Calculated properties

r2SCAN+rVV10 predicts that the 121Sb Mössbauer effect in Ba7Bi2SbO2 (I4/mmm) has a Sb isomer shift relative to InSb of 1.27 mm/s and a Mössbauer quadrupole coupling of antimony of 0.61 mm/s. r2SCAN+rVV10 gives the 121Sb Mössbauer effect in BaAuSb (I41md) a Sb isomer shift relative to InSb of 1.25 mm/s, a Mössbauer quadrupole coupling of antimony of 11.17 mm/s, an electric field gradient V_zz at Sb of -25.5 ×10²¹ V/m² and a quadrupole asymmetry parameter for antimony of 0.12. r2SCAN+rVV10 gives the 121Sb Mössbauer effect in Cs4SbBr (C2/c) a Sb isomer shift relative to InSb of 0.53 mm/s, a Mössbauer quadrupole coupling of antimony of -5.29 mm/s, an electric field gradient V_zz at Sb of 12.1 ×10²¹ V/m² and a quadrupole asymmetry parameter for antimony of 0.27. DFT-r2SCAN gives the 121Sb Mössbauer effect in RbV2SbO8 (C2/m) a Sb isomer shift relative to InSb of 8.92 mm/s, a Mössbauer quadrupole coupling of antimony of 0.87 mm/s, an electric field gradient V_zz at Sb of -1.99 ×10²¹ V/m² and a quadrupole asymmetry parameter for antimony of 0.73. DFT-r2SCAN predicts that the 121Sb Mössbauer effect in Eu2TiSbO7 (Ima2) has a Sb isomer shift relative to InSb of 8.06 mm/s, a Mössbauer quadrupole coupling of antimony of -3.19 mm/s, an electric field gradient V_zz at Sb of 7.27 ×10²¹ V/m² and a quadrupole asymmetry parameter for antimony of 0.20. DFT-r2SCAN predicts that the 121Sb Mössbauer effect in Y6Ag5Sb (Immm) has a Sb isomer shift relative to InSb of 1.29 mm/s, a Mössbauer quadrupole coupling of antimony of 1.43 mm/s, an electric field gradient V_zz at Sb of -3.25 ×10²¹ V/m² and a quadrupole asymmetry parameter for antimony of 0.62. DFT-r2SCAN predicts that the 121Sb Mössbauer effect in TaNb5Sb2 (P-4m2) has a Sb isomer shift relative to InSb of 3.39 mm/s, a Mössbauer quadrupole coupling of antimony of 0.40 mm/s, an electric field gradient V_zz at Sb of -0.91 ×10²¹ V/m² and a quadrupole asymmetry parameter for antimony of 0.85. r2SCAN+rVV10 predicts that the 121Sb Mössbauer effect in Y8Bi3SbTe4 (R-3m) has a Sb isomer shift relative to InSb of 1.72 mm/s, a Mössbauer quadrupole coupling of antimony of -0.69 mm/s, an electric field gradient V_zz at Sb of 1.58 ×10²¹ V/m² and a quadrupole asymmetry parameter for antimony of 0.00.